Calculated properties

La₄InSn₃ (Pmm2)
functional: DFT (r2SCAN)
E_above_hull: 16 meV/atom
cohesive energy: 4.35 eV per atom
DOS(EF): 0.61 per eV per atom
unrenormalized Sommerfeld coefficient γ0: 11.60 mJ/(mol K²)
ρ_calc: 6.56 g/cm^3
ΔEf with SOC: -0.871 eV per atom

ordered InSb₀.₇₅P₀.₂₅ (Pmm2)
functional: r²SCAN+rVV10
E_above_hull: 25 meV/atom
cohesive energy: 3.03 eV per atom
DOS(EF): 0.001 per eV per atom
unrenormalized Sommerfeld coefficient γ0: 0.006 mJ/(mol K²)
ρ_calc: 5.52 g/cm^3
ΔEf with SOC: -0.216 eV per atom

Sc₆SbAs₃P₂ (C2/m)
functional: DFT (r2SCAN)
E_above_hull: 33 meV/atom
cohesive energy: 5.02 eV per atom
DOS(EF): 0.13 per eV per atom
unrenormalized Sommerfeld coefficient γ0: 3.6 mJ/(mol K²)
ρ_calc: 4.53 g/cm^3
ΔEf with SOC: -1.516 eV per atom

NiTiTe2 (Cmce)
functional: r²SCAN+rVV10
E_above_hull: 0.0 meV/atom
cohesive energy: 4.38 eV per atom
DOS(EF): 0.26 per eV per atom
unrenormalized Sommerfeld coefficient γ0: 2.44 mJ/(mol K²)
ρ_calc: 6.63 g/cm^3
ΔEf with SOC: -0.666 eV per atom

Co₃Pd (I4/mmm)
functional: DFT (r2SCAN)
E_above_hull: 65 meV/atom
cohesive energy: 4.51 eV per atom
DOS(EF): 0.62 per eV per atom
unrenormalized Sommerfeld coefficient γ0: 5.84 mJ/(mol K²)
ρ_calc: 9.78 g/cm^3

Ca₂Pd₃As₃ (Immm)
functional: DFT (r2SCAN)
E_above_hull: 0.0 meV/atom
cohesive energy: 4.05 eV per atom
DOS(EF): 0.32 per eV per atom
unrenormalized Sommerfeld coefficient γ0: 6.08 mJ/(mol K²)
ρ_calc: 6.56 g/cm^3

LaCoZn₂Ga (P4/mmm)
functional: DFT (r2SCAN)
E_above_hull: 131 meV/atom
cohesive energy: 3.19 eV per atom
DOS(EF): 0.32 per eV per atom
unrenormalized Sommerfeld coefficient γ0: 3.80 mJ/(mol K²)
ρ_calc: 6.90 g/cm^3

Ba6Rh2PdAu (R3)
functional: DFT (r2SCAN)
E_above_hull: 61 meV/atom
cohesive energy: 3.41 eV per atom
DOS(EF): 0.66 per eV per atom
unrenormalized Sommerfeld coefficient γ0: 15.5 mJ/(mol K²)
ρ_calc: 5.69 g/cm^3
ΔEf with SOC: -0.344 eV per atom

DyB₂C₂ (P4/mbm)
functional: DFT (r2SCAN)
E_above_hull: 0.0 meV/atom
DOS(EF): 0.17 per eV per atom
unrenormalized Sommerfeld coefficient γ0: 2.05 mJ/(mol K²)
ρ_calc: 6.83 g/cm^3

Ba4Sr3Zn (P4/mmm)
functional: DFT (r2SCAN)
E_above_hull: 7 meV/atom
cohesive energy: 1.93 eV per atom
DOS(EF): 0.71 per eV per atom
unrenormalized Sommerfeld coefficient γ0: 13.44 mJ/(mol K²)
ρ_calc: 3.35 g/cm^3

LaRu2RhB2 (Cmmm)
functional: DFT (r2SCAN)
E_above_hull: 28 meV/atom
cohesive energy: 6.29 eV per atom
DOS(EF): 0.47 per eV per atom
unrenormalized Sommerfeld coefficient γ0: 6.66 mJ/(mol K²)
ρ_calc: 9.51 g/cm^3

EuHAsO₄ (P2/c)
functional: DFT (r2SCAN)
E_above_hull: 96 meV/atom
cohesive energy: 4.64 eV per atom
DOS(EF): 0.13 per eV per atom
unrenormalized Sommerfeld coefficient γ0: 2.17 mJ/(mol K²)
ρ_calc: 5.61 g/cm^3

CaIn₂Ge₂ (P-3m1)
functional: DFT (r2SCAN)
E_above_hull: 0.0 meV/atom
cohesive energy: 3.30 eV per atom
DOS(EF): 0.09 per eV per atom
unrenormalized Sommerfeld coefficient γ0: 1.05 mJ/(mol K²)
ρ_calc: 5.50 g/cm^3

HfZr3Sb2 (P-4m2)
functional: DFT (r2SCAN)
E_above_hull: 14 meV/atom
cohesive energy: 5.44 eV per atom
DOS(EF): 0.59 per eV per atom
unrenormalized Sommerfeld coefficient γ0: 8.40 mJ/(mol K²)
ρ_calc: 8.57 g/cm^3
ΔEf with SOC: -0.683 eV per atom

BiSb₂Te₃ (P-3m1)
functional: r²SCAN+rVV10
E_above_hull: 8 meV/atom
cohesive energy: 2.77 eV per atom
DOS(EF): 0.02 per eV per atom
unrenormalized Sommerfeld coefficient γ0: 0.30 mJ/(mol K²)
ρ_calc: 6.95 g/cm^3
ΔEf with SOC: -0.129 eV per atom

Pd₃PtAl₃Si (R3)
functional: DFT (r2SCAN)
E_above_hull: 18 meV/atom
cohesive energy: 5.05 eV per atom
DOS(EF): 0.22 per eV per atom
unrenormalized Sommerfeld coefficient γ0: 4.08 mJ/(mol K²)
ρ_calc: 9.07 g/cm^3
ΔEf with SOC: -0.858 eV per atom

La₃Co₄Al₂ (C2/m)
functional: DFT (r2SCAN)
E_above_hull: 100 meV/atom
cohesive energy: 4.38 eV per atom
DOS(EF): 0.63 per eV per atom
unrenormalized Sommerfeld coefficient γ0: 13.50 mJ/(mol K²)
ρ_calc: 6.35 g/cm^3

EuYbPd₂Pb₄ (Amm2)
functional: DFT (r2SCAN)
E_above_hull: 20 meV/atom
cohesive energy: 3.53 eV per atom
DOS(EF): 0.53 per eV per atom
unrenormalized Sommerfeld coefficient γ0: 10.00 mJ/(mol K²)
ρ_calc: 11.2 g/cm^3
ΔEf with SOC: -0.567 eV per atom

Ba₃LaO₄ (I4/mmm)
functional: DFT (r2SCAN)
E_above_hull: 69 meV/atom
cohesive energy: 5.49 eV per atom
DOS(EF): 0.23 per eV per atom
unrenormalized Sommerfeld coefficient γ0: 4.40 mJ/(mol K²)
ρ_calc: 6.37 g/cm^3

Co₆Ge₂B (Amm2)
functional: DFT (r2SCAN)
E_above_hull: 84 meV/atom
cohesive energy: 4.73 eV per atom
DOS(EF): 0.58 per eV per atom
unrenormalized Sommerfeld coefficient γ0: 12.33 mJ/(mol K²)
ρ_calc: 8.80 g/cm^3

Rb₂PuSnTe₄ (P2/m)
functional: r²SCAN+rVV10
E_above_hull: 46 meV/atom
cohesive energy: 3.39 eV per atom
DOS(EF): 0.59 per eV per atom
unrenormalized Sommerfeld coefficient γ0: 11.12 mJ/(mol K²)
ρ_calc: 5.74 g/cm^3
ΔEf with SOC: -1.026 eV per atom

Ba₁₂Cu₅In (Immm)
functional: DFT (r2SCAN)
E_above_hull: 63 meV/atom
cohesive energy: 2.61 eV per atom
DOS(EF): 0.66 per eV per atom
unrenormalized Sommerfeld coefficient γ0: 27.9 mJ/(mol K²)
ρ_calc: 4.66 g/cm^3

Sc₆Rh₅ (Immm)
functional: DFT (r2SCAN)
E_above_hull: 30 meV/atom
cohesive energy: 5.62 eV per atom
DOS(EF): 0.48 per eV per atom
unrenormalized Sommerfeld coefficient γ0: 12.3 mJ/(mol K²)
ρ_calc: 6.64 g/cm^3

Nb₄Mo (I4/m)
functional: DFT (r2SCAN)
E_above_hull: 5 meV/atom
cohesive energy: 6.33 eV per atom
DOS(EF): 1.13 per eV per atom
unrenormalized Sommerfeld coefficient γ0: 13.35 mJ/(mol K²)
ρ_calc: 8.89 g/cm^3